{"formula": "MnRh2Al", "sg": "Fm-3m, #225", "xc": "optB86b-vdW", "density of states within about 0.2 eV of the Fermi energy [states/eV per atom]": 0.626, "average Fermi velocity [10⁵ m/s]": 2.042, "spin polarisation of the electronic states near the Fermi level [%]": 85.73, "highest spin moment of any atom [μ_B]": 3.357}
{"formula": "Ca2AuCuP2", "sg": "P-6m2, #187", "xc": "PBEsol", "density of states within about 0.2 eV of the Fermi energy [states/eV per atom]": 0.227, "shear modulus (VRH average) [GPa]": 43.16, "Hill-averaged Young's modulus [GPa]": 109.5, "elastic stiffness c11 [GPa]": 179.5, "elastic stiffness c12 [GPa]": 73.42, "elastic stiffness c13 [GPa]": 43.36}
{"formula": "CaZn2GaSi", "case": "(100) film, slab thickness of about 8 Å, indexed in the ordered cell, Ca atoms nearest the surface replaced with Sr", "xc": "PBEsol", "remark": "doubtful", "density of states within about 0.2 eV of the Fermi energy [states/eV per atom]": 0.301}
{"formula": "Ni2AgCuIn2", "sg": "P3m1, #156", "case": "(11-20) in-plane biaxial strain of -2%", "xc": "r2SCAN+rVV10", "density of states within about 0.2 eV of the Fermi energy [states/eV per atom]": 0.443, "avg. in-plane stress (+ = tension) [GPa]": -4.526}
{"formula": "Nb3CrN3", "sg": "Immm, #71", "xc": "HSE06", "density of states within about 0.2 eV of the Fermi energy [states/eV per atom]": 0.331, "spin polarisation of the electronic states near the Fermi level [%]": 21.91, "highest spin moment of any atom [μ_B]": 2.445}
{"formula": "YCuZn", "sg": "Cmcm, #63", "xc": "BEEF-vdW", "density of states within about 0.2 eV of the Fermi energy [states/eV per atom]": 0.691}
{"formula": "MgMoIr2", "sg": "P4/mmm, #123", "xc": "r²SCAN", "density of states within about 0.2 eV of the Fermi energy [states/eV per atom]": 0.538, "average Fermi velocity [10⁵ m/s]": 6.213, "shear modulus (VRH average) [GPa]": 123.5, "Hill-averaged Young's modulus [GPa]": 309.9, "elastic stiffness c11 [GPa]": 430.0, "elastic stiffness c12 [GPa]": 93.17}
{"formula": "Pd3RhNi", "sg": "Cm, #8", "xc": "r²SCAN", "density of states within about 0.2 eV of the Fermi energy [states/eV per atom]": 0.980, "spin polarisation of the electronic states near the Fermi level [%]": -59.03, "highest spin moment of any atom [μ_B]": 1.177}
{"formula": "Cu2AuGaSe4", "sg": "I-42m, #121", "case": "(100) in-plane biaxial strain of -1%", "xc": "vdW-DF2", "remark": "doubtful: the average over energy may be far from the value at the Fermi level itself, and can even change the other way", "density of states within about 0.2 eV of the Fermi energy [states/eV per atom]": 0.613}
{"formula": "L21 HfPd2Sn", "xc": "PBEsol", "density of states within about 0.2 eV of the Fermi energy [states/eV per atom]": 0.401, "average Fermi velocity [10⁵ m/s]": 5.445, "elastic stiffness c11 [GPa]": 164.0, "elastic stiffness c12 [GPa]": 171.0, "elastic stiffness c44 [GPa]": 71.90}
{"formula": "ZrV2C", "sg": "Cmcm, #63", "case": "(010) in-plane biaxial strain of +2.4%", "xc": "LDA", "density of states within about 0.2 eV of the Fermi energy [states/eV per atom]": 0.821}
{"formula": "TiIrAgGa", "sg": "F-43m, #216", "xc": "WC", "density of states within about 0.2 eV of the Fermi energy [states/eV per atom]": 0.838, "average Fermi velocity [10⁵ m/s]": 2.870}
{"formula": "WMo2C3", "sg": "Amm2, #38", "xc": "HSE12s", "density of states within about 0.2 eV of the Fermi energy [states/eV per atom]": 0.145}
{"formula": "Mg4ZrAg5", "sg": "P4/mmm, #123", "case": "(110) in-plane biaxial strain of +0.5%", "xc": "r2SCAN+rVV10", "density of states within about 0.2 eV of the Fermi energy [states/eV per atom]": 0.460}
{"formula": "Nb4CrMoB4", "sg": "P4/m, #83", "xc": "HSE06", "density of states within about 0.2 eV of the Fermi energy [states/eV per atom]": 0.248}
{"formula": "W2MoCrN4(11-20) surface", "sg": "P-6m2, #187", "case": "slab thickness = 4.2 Å", "xc": "r2SCAN+rVV10", "density of states within about 0.2 eV of the Fermi energy [states/eV per atom]": 0.362}